Calculated properties

O1 Pd1 Ti3 [I4/mcm, no. 140] | DFT (r2SCAN) (remark: the magnetic order is undecided) | total magnetic moment 1.36 μB/formula unit
Tm19S24 [C2/m] | DFT (r2SCAN) (remark: 4f moments left out) | total magnetic moment 0.00 μB/formula unit
GdBO3 (gadolinium orthoborate) [P212121, no. 19] | DFT-PBE | total magnetic moment 0.00 μB/formula unit
F7 Rb3 Si1 [P4/mbm, no. 127] | DFT (r2SCAN) | total magnetic moment 0.00 μB/formula unit